Calculated properties

SrAl2B2O7 (R32) / GGA-PBEsol / unit cell volume (hexagonal axes, 36 atoms) 503.1 Å³